monoclinic Ca1 Mo2 O7 (space group P2$_{1}$, No. 4) / DFT (r2SCAN) / static dielectric constant 5.8
WSeS (space group P-3m1), at 600 K / r2SCAN+rVV10 / lattice thermal conductivity (a) 52 W/(m K) / lattice thermal conductivity (b) 52 W/(m K) / lattice thermal conductivity (c) 0.57 W/(m K)
PtAu2Zn (space group P4mm) / DFT (r2SCAN) / states at the Fermi level per eV per atom of its element (Pt 5d) 0.30 / states at the Fermi level per eV per atom of its element (Au 5d) 0.085 / states at the Fermi level per eV per atom of its element (Zn 3d) 0.008
Nb3Fe8Cu (space group R3m) / DFT (r2SCAN) / log moment slope with log volume 1.52 / hydrostatic bulk modulus 159 GPa
AgAuSnO2 (space group C2/c) / DFT (r2SCAN) / volume 16.9 Å³ per atom
orthorhombic Cd1 Ge1 Rb2 (space group Cmcm, No. 63) / SevenNet-l3i5 (machine-learned potential) / volume 39.4 Å³ per atom
NaGd2OsO6 (space group P21/c) / r2SCAN shifted to the HSE06 gap / computed onset above band gap 0.09 eV / onset of direct absorption at 10 per μm 3.15 eV / direct absorption at 589 nm 0.00 per μm / efficiency of an ideal solar cell 0.5 μm thick by direct absorption 6.9 %
monoclinic Ga4 Ir1 Mg1 (space group C2/m, No. 12) / DFT (r2SCAN) / mean interband ε2 from 800 to 2500 nm 34